Calculated properties

compound	symmetry	case	method	remark	result
monoclinic Ga4In3P5As2	Cm, No. 8	-	HSE06	-	computed widest gap in the density of states around E_F 1.086 eV; computed HOMO-LUMO energy gap ΔE_HL 1.086 eV
orthorhombic Al6Cu2Ni3Co	Amm2, No. 38	Si_{Al} (next to 6 Al, 2 Cu and 6 Ni), 1 of 12 replaced	r2SCAN	-	a 2.871 Å; lattice parameter b 5.824 Å; unit-cell parameter c 17.12 Å; average distance from the dopant site to its 14 nearest neighbors 2.622 Å; relative change in volume per atom -0.698 %
tetragonal AlIn2Y3	P4/mmm, No. 123	-	r2SCAN	-	cell volume per atom 25 Å3/atom
trigonal ordered Ga0.75Al0.25As0.25Sb0.75	P3m1, No. 156	uniaxial [11-20] strain of -1%	PBEsol	-	frequency of the lowest Γ-point optical mode (negative values denote imaginary frequencies) 36.14 cm^-1
Mo-Si glass (26 at.% Si, balance Mo)	-	-	r2SCAN	a learned potential made the glass	vibrational specific heat (harmonic, T = 500 K) 0.307 J/g·K; vibrational specific heat (harmonic, T = 600 K) 0.310 J/g·K
monoclinic CrZnBaF7	P21/c, No. 14	-	r²SCAN+U	-	splitting between the top valence band and the next same-spin band 0.00 eV; energy separation between the spin-up and spin-down valence-band maxima 1.04 eV
rhombohedral BiSr2Tl3O8	R3m, No. 160	-	r2SCAN	-	electron effective mass m_n* (density of states) 0.68 m₀; effective DOS N_c (T = 300 K) 1.4e+19 per cm³; ΔE to next CB 1.41 eV; m_h* 1.3 m₀; m_h* (DOS) 6.1 m₀; N_v at 300 K 3.8e+20 per cm³
triclinic V4OF11	P1, No. 1	-	r²SCAN+U	-	formation enthalpy -3.1 eV atom⁻¹
monoclinic NiLuO3	P21/c, No. 14	-	r²SCAN+U	-	computed smallest direct band-gap energy E_g,dir 0.56 eV
Im-3m Na(110) on Ia-3 Dy2O3(110)	-	-	r²SCAN+rVV10	this method failed a lab check: work of separation	work of separation (WoS) 0.74 J/m2
β-Si3N4	P63/m, No. 176	Vac_{N}	HSE06	-	transition level ε(+1/+3) measured from the VBM 0.55 eV; transition level ε(+1/+3) measured down from the CBM 5.22 eV; transition level ε(0/+1) measured from the VBM 2.85 eV; transition level ε(0/+1) measured down from the CBM 2.93 eV; transition level ε(-1/0) measured from the VBM 3.01 eV; transition level ε(-1/0) measured down from the CBM 2.77 eV
hexagonal Au5Mo	P-62m, No. 189	+2% biaxial strain parallel to (0001), zero out-of-plane strain	PBEsol+DMFT	-	largest local d moment surviving at long times in the paramagnet 1.335 μB; max. instantaneous d moment 2.309 μB; effective mass enhancement 2.150